DFT results

Calculations on Y2Au2Zn2Hg [C2/m] with hybrid DFT (HSE06) yield a cell volume V of 290.6 Å³, a number of atoms in the cell of 14 and a volume per atom of 20.76 Å³.
With DFT (PBEsol), we obtain for CaSn6Te2 [P-3m1] a unit-cell volume of 266.0 Å³ and a number of formula units Z of 1.
With r2SCAN+rVV10, we obtain for Y4BSe3 [Cmmm] a unit cell volume (16 atoms) of 365.8 Å³ and a volume per atom of 22.86 Å³.
With hybrid DFT (HSE06), we obtain for RhSn12Ge3O31Cl [Fmm2] a conventional cell volume (Z = 4) of 2237 Å³.
Calculations on MnAl [I41/amd] with DFT (PBEsol) yield a volume of the conventional unit cell (Z = 4) of 105.2 Å³ and a volume per atom of 13.15 Å³.
With r2SCANh, we obtain for LiZn2ScS4 [P-3m1] a volume of the conventional unit cell (8 atoms) of 151.8 Å³.
With MACE-MPA-0 (machine-learned potential), we obtain for Ag3SbO4 [P-43n] a unit cell volume of 256.1 Å³ and a number of atoms in the cell of 16.
With MACE-MPA-0 (machine-learned potential), we obtain for MgCdCa8Se10 [P3m1] a cell volume of 627.7 Å³ and a number of atoms in the cell of 20.
Calculations on SrPd2O6 [P-31m] with DFT (r2SCAN) yield a unit cell volume (9 atoms) of 124.9 Å³.
Calculations on CdScS2Cl [P2/m] with MACE-MPA-0 (machine-learned potential) yield a cell volume V of 123.0 Å³ and a number of formula units Z of 1.
Calculations on VRu2Ga [Fm-3m] with PET-MAD-S 1.6 (machine-learned potential) yield a cell volume of 213.9 Å³ and a number of atoms in the cell of 16.
Calculations on alpha-MoB2 [P6/mmm] with DFT (r2SCAN) yield a unit-cell volume of 26.27 Å³, a number of formula units Z of 1 and a volume per atom of 8.757 Å³.
With DFT (r2SCAN), we obtain for Rh3NiPt3 [Cmcm] (remark: doubtful) a cell volume V (Z = 4) of 394.3 Å³ and a volume per atom of 14.08 Å³.
With DFT (PBEsol), we obtain for Ti8FeCo3In4 [P1] a volume of the unit cell of 260.5 Å³ and a number of formula units Z of 1.
Calculations on V5W7Os4 [P2] with DFT (r2SCAN) yield a unit-cell volume of 235.2 Å³, a number of atoms in the cell of 16 and a volume per atom of 14.70 Å³.
With DFT (PBEsol), we obtain for HfZr2S6 [P-3m1] a conventional cell volume of 165.7 Å³, a number of formula units Z of 1 and a volume per atom of 18.41 Å³.